{"formula": "rhombohedral SrAl2HfO6", "sg": "R32", "xc": "DFT (PBE)", "unit cell volume (hexagonal axes) [Å³]": 316.3, "number of atoms in the cell": 30, "volume per atom [Å³]": 10.54}
{"formula": "SnSi6Ge7", "sg": "R3m", "xc": "DFT (PBEsol)", "unit cell volume (hexagonal axes, Z = 3) [Å³]": 930.8}
{"formula": "monoclinic Hg2As3I", "sg": "C2/c", "xc": "DFT (PBE)", "unit cell volume (24 atoms) [Å³]": 684.3, "volume per atom [Å³]": 28.51}
{"formula": "orthorhombic HfNAt", "sg": "Pmmn", "xc": "r2SCAN+rVV10", "unit cell volume [Å³]": 148.5, "number of atoms in the cell": 6, "volume per atom [Å³]": 24.75}